First-principles data

formula	symmetry	system	theory	remark	surface ionization energy [eV]
DySI	Pmmn	(013) face, I-terminated, with S and Dy beneath, from the bulk band edges	HSE	4f levels left out	7.0